PET-OMat-S (machine-learned potential) run on Fe2CoNi in P2/m finished: cell volume V (Z = 1) = 45.36 Å³
PET-MAD-S 1.6 (machine-learned potential) run on TiNb5C2As2 in Amm2 finished: unit cell volume (20 atoms) = 291.7 Å³
DFT-PBEsol run on Ce2Pd2Cd in P4/mbm finished: conventional cell volume = 221.5 Å³, number of atoms in the cell = 10, volume per atom = 22.15 Å³
rigid-ion Morse (force field) run on GeSnO4 in I41md finished: unit cell volume = 256.5 Å³, number of atoms in the cell = 24